I-42m Cu2ZnGeSe4 (001)/Pm-3m BaSnO3 (100) by r2SCAN+rVV10 with HSE06 band edges → valence band step from the substrate to the film 1.29 eV, conduction band step from the substrate to the film -0.498 eV
Cmc21 Zn2PN3 (100)/Pnma LaGaO3 (110) by r2SCAN+rVV10 with HSE06 band edges → valence band step from the substrate to the film 2.42 eV, conduction band step from the substrate to the film 1.13 eV
P-3m1 Ba5Nb4O15(0001) on Pnma LaBO3(011) by r2SCAN+rVV10 with HSE06 band edges → valence band step from the substrate to the film -0.46 eV, conduction band step from the substrate to the film -3.09 eV
R-3m Ba2NF(0001) on I4/mmm Ca4As2O(101) by r2SCAN+rVV10 with HSE06 band edges → valence band step from the substrate to the film -0.42 eV, conduction band step from the substrate to the film -0.44 eV
C2/m Zn2V2O7 (021)/F-43m GaP (110) by r2SCAN+rVV10 with HSE06 band edges → valence band step from the substrate to the film -1.76 eV, conduction band step from the substrate to the film -0.525 eV
I-42m Cu2HgGeS4 (110)/Pn-3m SiC2N4 (110) by r2SCAN+rVV10 with HSE06 band edges → valence band step from the substrate to the film 2.79 eV, conduction band step from the substrate to the film -1.69 eV
Fddd Ag2SO4(011) on P4mm BaTiO3(110) by r2SCAN+rVV10 with HSE06 band edges → valence band step from the substrate to the film -0.460 eV, conduction band step from the substrate to the film -0.582 eV
P-4m2 CdZnTe2 (100) [zincblende (110)]/I-42d ZnSnSb2 (110) by r2SCAN+rVV10 with HSE06 band edges (remark: not checked against measurements) → valence band step from the substrate to the film -0.75 eV, conduction band step from the substrate to the film 0.42 eV
Fm-3m Li2S (110)/I4/mmm Bi2O2Se (103) by r2SCAN+rVV10 with HSE06 band edges → valence band step from the substrate to the film -0.621 eV, conduction band step from the substrate to the film 2.76 eV
P-4m2 Ga2AsP(001) [zincblende (100)] on Cmc21 K2Se3(010) by r2SCAN+rVV10 with HSE06 band edges → valence band step from the substrate to the film 0.36 eV, conduction band step from the substrate to the film 0.64 eV
Fm-3m NaBr(110) on I4/mmm La2O2Te(103) by r2SCAN+rVV10 with HSE06 band edges → valence band step from the substrate to the film -2.77 eV, conduction band step from the substrate to the film -0.0510 eV
F-43m ZnS (110)/I4/mmm XeF2 (110) by r2SCAN+rVV10 with HSE06 band edges → valence band step from the substrate to the film 1.92 eV, conduction band step from the substrate to the film 1.45 eV
F-43m CuCl (110)/I-42d CuGaSe2 (110) by r2SCAN+rVV10 (remark: this method missed its lab check) → valence band step from the substrate to the film 0.14 eV, conduction band step from the substrate to the film 0.46 eV
R-3m Bi2Te2Se(0001) on Cmcm La3TaO7(110) by r2SCAN+rVV10 with HSE06 band edges → valence band step from the substrate to the film 0.99 eV
F-43m BN (110)/Pnma ScAlO3 (001) by r2SCAN+rVV10 with HSE06 band edges → valence band step from the substrate to the film 1.06 eV, conduction band step from the substrate to the film 0.32 eV
P21/m ZrSe3 (001)/Fd-3m La2Zr2O7 (110) by r2SCAN+rVV10 with HSE06 band edges → valence band step from the substrate to the film 0.72 eV, conduction band step from the substrate to the film -3.88 eV
C2/c BiVO4 (010)/P63/mmc YCuO2 (10-10) by r2SCAN+rVV10 with HSE06 band edges → valence band step from the substrate to the film -0.758 eV, conduction band step from the substrate to the film -1.55 eV
P21 HfZrO4 (001) [ferroelectric hafnia (100)]/R-3c RhF3 (01-12) by r2SCAN+rVV10 with HSE06 band edges → valence band step from the substrate to the film 0.08 eV, conduction band step from the substrate to the film 2.59 eV
Pbam PbZrO3(100) on F-43m BN(110) by r2SCAN+rVV10 with HSE06 band edges → valence band step from the substrate to the film 1.79 eV, conduction band step from the substrate to the film -0.47 eV
I4/mmm Sr4As2O (101)/P42/mnm TiO2 (100), lattice match 2 by r2SCAN+rVV10 with HSE06 band edges → valence band step from the substrate to the film 2.71 eV, conduction band step from the substrate to the film 1.08 eV
P-3m1 HfS2 (0001)/Immm Rb2PtS2 (011) by r2SCAN+rVV10 with HSE06 band edges → valence band step from the substrate to the film -0.90 eV, conduction band step from the substrate to the film -1.46 eV
P63mc BeO (10-10)/Fm-3m PrN (100) by r2SCAN+rVV10 with HSE06 band edges (remark: 4f levels left out) → valence band step from the substrate to the film -3.63 eV, conduction band step from the substrate to the film 5.54 eV
P-3m1 SrMg2Sb2 (0001)/Pn-3m SiC2N4 (111) by r2SCAN+rVV10 with HSE06 band edges → valence band step from the substrate to the film 3.12 eV, conduction band step from the substrate to the film -1.15 eV
Fm-3m NaBr (100)/Fm-3m PbSe (100) by r2SCAN+rVV10 with HSE06 band edges → valence band step from the substrate to the film -2.79 eV, conduction band step from the substrate to the film 2.24 eV
R-3m RbNdSe2(10-11) on F-43m GaAs(110) by r2SCAN+rVV10 with HSE06 band edges (remark: 4f levels left out) → valence band step from the substrate to the film -0.679 eV, conduction band step from the substrate to the film 0.523 eV
I-42d AgInSe2 (103)/Cmcm CaSO4 (001) by r2SCAN+rVV10 with HSE06 band edges → valence band step from the substrate to the film 2.74 eV, conduction band step from the substrate to the film -4.59 eV
F-43m InAs (100)/Fm-3m AgCl (100) by r2SCAN+rVV10 with HSE06 band edges → valence band step from the substrate to the film 1.45 eV, conduction band step from the substrate to the film -0.616 eV
F-43m AlAs (110)/P21/c Ba3As14 (010) by r2SCAN+rVV10 with HSE06 band edges → valence band step from the substrate to the film -0.334 eV, conduction band step from the substrate to the film -0.112 eV
F-43m GaAs (110)/Pnma SrGd2O4 (001) by r2SCAN+rVV10 with HSE06 band edges (remark: 4f levels left out) → valence band step from the substrate to the film 2.88 eV, conduction band step from the substrate to the film -0.899 eV
R-3m NaYS2 (0001)/P-3m1 Mg3Sb2 (0001) by r2SCAN+rVV10 with HSE06 band edges → valence band step from the substrate to the film -3.07 eV, conduction band step from the substrate to the film -0.404 eV
Fm-3m NaF(100) on Pnnm CaCl2(100) by r2SCAN+rVV10 with HSE06 band edges → valence band step from the substrate to the film -1.94 eV, conduction band step from the substrate to the film -0.147 eV
F-43m ZnS (110)/Pm-3m K3AuO (110), lattice match 3 by r2SCAN+rVV10 with HSE06 band edges → valence band step from the substrate to the film -2.99 eV, conduction band step from the substrate to the film -0.993 eV